First-principles data

Q: What does r2SCAN give for Mn2RuSi (Pmm2)?
A: The electrons per atom (filled shells, Mn 3d) is 5.7, the band centre from the Fermi level (filled shells, Mn 3d) is -2.79 eV, the electrons per atom (filled shells, Ru 4d) is 7.6, the band centre from the Fermi level (filled shells, Ru 4d) is -3.11 eV, the electrons per atom (filled shells, Si 3p) is 3.0 and the band centre from the Fermi level (filled shells, Si 3p) is -4.63 eV.

Task: estimate the r2SCAN result for LuRh4B4 (I41/acd).
Answer: electrons per atom (filled shells, Lu 5d) 2.0, band centre from the Fermi level (filled shells, Lu 5d) -3.92 eV, electrons per atom (filled shells, Lu 4f) 14, band centre from the Fermi level (filled shells, Lu 4f) -5.17 eV, electrons per atom (filled shells, Rh 4d) 8.1 and band centre from the Fermi level (filled shells, Rh 4d) -3.76 eV

Task: estimate the r2SCAN+U result for Sr2TiTaO6 (P4/mmm).
Answer: electrons per atom (filled shells, Ti 3d) 2.1, band centre from the Fermi level (filled shells, Ti 3d) -4.84 eV, electrons per atom (filled shells, Ta 5d) 2.5, band centre from the Fermi level (filled shells, Ta 5d) -7.05 eV, electrons per atom (filled shells, O 2p) 5.1 and band centre from the Fermi level (filled shells, O 2p) -5.82 eV

Task: estimate the r2SCAN+U result for NiRuF6 (R-3).
Answer: electrons per atom (filled shells, Ni 3d) 8.1, band centre from the valence band top (filled shells, Ni 3d) -3.50 eV, electrons per atom (filled shells, Ru 4d) 5.6, band centre from the valence band top (filled shells, Ru 4d) -3.97 eV, electrons per atom (filled shells, F 2p) 5.6 and band centre from the valence band top (filled shells, F 2p) -5.01 eV

Q: What does r2SCAN+rVV10 give for CsBiZnTe3 (Cmcm)?
A: The electrons per atom (filled shells, Cs 5p) is 6.0, the band centre from the valence band top (filled shells, Cs 5p) is -8.40 eV, the electrons per atom (filled shells, Bi 6s) is 2.0, the band centre from the valence band top (filled shells, Bi 6s) is -10.50 eV, the electrons per atom (filled shells, Bi 6p) is 2.5 and the electrons per atom (filled shells, Zn 3d) is 10.

Task: estimate the r2SCAN result for BaAu2Zn9 (I41/amd).
Answer: electrons per atom (filled shells, Ba 5p) 6.0, band centre from the Fermi level (filled shells, Ba 5p) -13.42 eV, electrons per atom (filled shells, Au 5d) 9.8, band centre from the Fermi level (filled shells, Au 5d) -5.18 eV, electrons per atom (filled shells, Zn 3d) 10 and band centre from the Fermi level (filled shells, Zn 3d) -7.50 eV

Q: What does r2SCAN+rVV10 give for Y3Ag3Bi4 (I-43d)?
A: The electrons per atom (filled shells, Bi 6p) is 3.8 and the band centre from the valence band top (filled shells, Bi 6p) is -2.46 eV.

Q: What does r2SCAN+U give for monoclinic vanadium sesquioxide?
A: The electrons per atom (filled shells, V 3d) is 3.1, the band centre from the valence band top (filled shells, V 3d) is -2.47 eV, the electrons per atom (filled shells, O 2p) is 5.0 and the band centre from the valence band top (filled shells, O 2p) is -4.62 eV.

Task: estimate the r2SCAN result for Zr3Ir2CuZn2Al (Amm2).
Answer: electrons per atom (filled shells, Zr 4d) 3.2, band centre from the Fermi level (filled shells, Zr 4d) -2.56 eV, electrons per atom (filled shells, Ir 5d) 8.0, band centre from the Fermi level (filled shells, Ir 5d) -3.17 eV, electrons per atom (filled shells, Cu 3d) 9.7 and band centre from the Fermi level (filled shells, Cu 3d) -3.51 eV

Task: estimate the r2SCAN+rVV10 result for RaMgBiH (P3m1).
Answer: electrons per atom (filled shells, Bi 6s) 1.8, band centre from the valence band top (filled shells, Bi 6s) -9.58 eV, electrons per atom (filled shells, Bi 6p) 5.0, band centre from the valence band top (filled shells, Bi 6p) -0.97 eV, electrons per atom (filled shells, H 1s) 1.7 and band centre from the valence band top (filled shells, H 1s) -2.91 eV

Q: What does r2SCAN give for Ca2Ag3InAl4 (P-4m2)?
A: The electrons per atom (filled shells, Al 3p) is 2.6 and the band centre from the Fermi level (filled shells, Al 3p) is -2.60 eV.

Q: What does r2SCAN+rVV10 give for C15H17AgN2O2S (P-1)?
A: The electrons per atom (filled shells, Ag 4d) is 9.8, the band centre from the valence band top (filled shells, Ag 4d) is -2.31 eV, the electrons per atom (filled shells, C 2p) is 2.9, the band centre from the valence band top (filled shells, C 2p) is -4.84 eV, the electrons per atom (filled shells, O 2p) is 4.8 and the band centre from the valence band top (filled shells, O 2p) is -3.60 eV.

Q: What does r2SCAN give for Pt2MnSi (Cmcm)?
A: The electrons per atom (filled shells, Pt 5d) is 9.0, the band centre from the Fermi level (filled shells, Pt 5d) is -4.16 eV, the electrons per atom (filled shells, Mn 3d) is 5.5, the band centre from the Fermi level (filled shells, Mn 3d) is -3.28 eV, the electrons per atom (filled shells, Si 3p) is 2.9 and the band centre from the Fermi level (filled shells, Si 3p) is -5.27 eV.

Task: estimate the r2SCAN+rVV10 result for BaAuScTe3 (C2/m).
Answer: electrons per atom (filled shells, Te 5s) 1.8, band centre from the valence band top (filled shells, Te 5s) -11.29 eV, electrons per atom (filled shells, Te 5p) 4.9 and band centre from the valence band top (filled shells, Te 5p) -2.83 eV

Task: estimate the r2SCAN result for LiAsSe2 (P1).
Answer: electrons per atom (filled shells, As 4s) 1.8, band centre from the valence band top (filled shells, As 4s) -10.47 eV, electrons per atom (filled shells, As 4p) 2.8, electrons per atom (filled shells, Se 4p) 4.6 and band centre from the valence band top (filled shells, Se 4p) -2.44 eV

Task: estimate the r2SCAN+rVV10 result for PbPa2Se6 (P-31m).
Answer: electrons per atom (filled shells, Se 4p) 4.3 and band centre from the valence band top (filled shells, Se 4p) -2.29 eV

Q: What does r2SCAN give for SrCoGa2 (Cmcm)?
A: The electrons per atom (filled shells, Co 3d) is 7.9, the band centre from the Fermi level (filled shells, Co 3d) is -2.04 eV, the electrons per atom (filled shells, Ga 4s) is 1.3, the band centre from the Fermi level (filled shells, Ga 4s) is -6.37 eV, the electrons per atom (filled shells, Ga 4p) is 2.5 and the band centre from the Fermi level (filled shells, Ga 4p) is -2.72 eV.

Q: What does r2SCAN give for CuZnP (R3m)?
A: The electrons per atom (filled shells, Cu 3d) is 9.7, the band centre from the Fermi level (filled shells, Cu 3d) is -3.77 eV, the electrons per atom (filled shells, Zn 3d) is 10, the band centre from the Fermi level (filled shells, Zn 3d) is -8.21 eV, the electrons per atom (filled shells, P 3p) is 4.6 and the band centre from the Fermi level (filled shells, P 3p) is -4.35 eV.

Task: estimate the r2SCAN+U+rVV10 result for HgCrSbCl6 (P312).
Answer: electrons per atom (filled shells, Hg 5d) 10, band centre from the valence band top (filled shells, Hg 5d) -3.83 eV, electrons per atom (filled shells, Cr 3d) 4.5, band centre from the valence band top (filled shells, Cr 3d) -3.33 eV, electrons per atom (filled shells, Sb 5s) 2.0 and band centre from the valence band top (filled shells, Sb 5s) -7.73 eV

Q: What does r2SCAN give for AuGaGe (F-43m)?
A: The electrons per atom (filled shells, Au 5d) is 9.5, the band centre from the Fermi level (filled shells, Au 5d) is -5.84 eV, the electrons per atom (filled shells, Ga 4s) is 1.4, the band centre from the Fermi level (filled shells, Ga 4s) is -6.22 eV, the electrons per atom (filled shells, Ga 4p) is 1.9 and the band centre from the Fermi level (filled shells, Ga 4p) is -4.49 eV.

Task: estimate the r2SCAN result for Cs2LaGdO4 (P-3m1).
Answer: electrons per atom (filled shells, Gd 5d) 1.2, band centre from the valence band top (filled shells, Gd 5d) -1.57 eV, electrons per atom (filled shells, Gd 4f) 7.1, band centre from the valence band top (filled shells, Gd 4f) -2.37 eV, electrons per atom (filled shells, O 2p) 5.0 and band centre from the valence band top (filled shells, O 2p) -1.02 eV

Task: estimate the r2SCAN result for BaAu2In2 (I4/mmm).
Answer: electrons per atom (filled shells, Ba 5p) 6.0, band centre from the Fermi level (filled shells, Ba 5p) -13.71 eV, electrons per atom (filled shells, Au 5d) 9.7, band centre from the Fermi level (filled shells, Au 5d) -4.64 eV, electrons per atom (filled shells, In 5s) 1.4 and band centre from the Fermi level (filled shells, In 5s) -5.33 eV

Q: What does r2SCAN give for Zn2In2Ga (P4/mbm)?
A: The electrons per atom (filled shells, Ga 4s) is 1.5, the band centre from the Fermi level (filled shells, Ga 4s) is -5.61 eV, the electrons per atom (filled shells, Ga 4p) is 2.3 and the band centre from the Fermi level (filled shells, Ga 4p) is -3.48 eV.

Task: estimate the r2SCAN result for TaPt2Cu2 (C2/m).
Answer: electrons per atom (filled shells, Ta 5d) 4.0, band centre from the Fermi level (filled shells, Ta 5d) -3.57 eV, electrons per atom (filled shells, Pt 5d) 9.0, band centre from the Fermi level (filled shells, Pt 5d) -4.02 eV, electrons per atom (filled shells, Cu 3d) 9.7 and band centre from the Fermi level (filled shells, Cu 3d) -3.18 eV

Q: What does r2SCAN give for Sc2PtAuGe2 (P3m1)?
A: The electrons per atom (filled shells, Sc 3d) is 1.9, the band centre from the Fermi level (filled shells, Sc 3d) is -2.34 eV, the electrons per atom (filled shells, Pt 5d) is 9.0, the band centre from the Fermi level (filled shells, Pt 5d) is -3.81 eV, the electrons per atom (filled shells, Au 5d) is 9.5 and the band centre from the Fermi level (filled shells, Au 5d) is -5.42 eV.

Task: estimate the r2SCAN result for Ba2CoCuN (P4/mmm).
Answer: electrons per atom (filled shells, Ba 5p) 6.0, band centre from the Fermi level (filled shells, Ba 5p) -13.87 eV, electrons per atom (filled shells, Co 3d) 7.6, band centre from the Fermi level (filled shells, Co 3d) -2.38 eV, electrons per atom (filled shells, Cu 3d) 9.9 and band centre from the Fermi level (filled shells, Cu 3d) -2.82 eV

Q: What does r2SCAN give for HfTiCSb (P-6m2)?
A: The electrons per atom (filled shells, Hf 5d) is 3.1, the electrons per atom (filled shells, Ti 3d) is 2.9, the band centre from the Fermi level (filled shells, Ti 3d) is -2.48 eV, the electrons per atom (filled shells, C 2p) is 3.4, the band centre from the Fermi level (filled shells, C 2p) is -3.66 eV and the electrons per atom (filled shells, Sb 5s) is 1.6.

Task: estimate the r2SCAN+rVV10 result for C14H9ClF2O2S (P-1).
Answer: electrons per atom (filled shells, S 3p) 1.8, band centre from the valence band top (filled shells, S 3p) -7.08 eV, electrons per atom (filled shells, Cl 3p) 5.1, band centre from the valence band top (filled shells, Cl 3p) -2.78 eV, electrons per atom (filled shells, F 2p) 5.3 and band centre from the valence band top (filled shells, F 2p) -5.53 eV

Task: estimate the r2SCAN result for Ba2Sr3Mg4 (P-3m1).
Answer: electrons per atom (filled shells, Ba 5p) 6.0 and band centre from the Fermi level (filled shells, Ba 5p) -14.23 eV

Task: estimate the r2SCAN+rVV10 result for FrMgP (P4/nmm).
Answer: electrons per atom (filled shells, P 3p) 4.9 and band centre from the valence band top (filled shells, P 3p) -1.23 eV

Task: estimate the r2SCAN result for Ta5Nb4V (P4/mmm).
Answer: electrons per atom (filled shells, Ta 5d) 4.0, band centre from the Fermi level (filled shells, Ta 5d) -1.73 eV, electrons per atom (filled shells, Nb 4d) 4.3, band centre from the Fermi level (filled shells, Nb 4d) -1.72 eV, electrons per atom (filled shells, V 3d) 3.8 and band centre from the Fermi level (filled shells, V 3d) -1.62 eV

Q: What does r2SCAN give for Ge3Ir2Te3 (R-3)?
A: The electrons per atom (filled shells, Ge 4s) is 1.6, the band centre from the valence band top (filled shells, Ge 4s) is -8.49 eV, the electrons per atom (filled shells, Ge 4p) is 2.5, the band centre from the valence band top (filled shells, Ge 4p) is -3.52 eV, the electrons per atom (filled shells, Ir 5d) is 8.0 and the band centre from the valence band top (filled shells, Ir 5d) is -3.20 eV.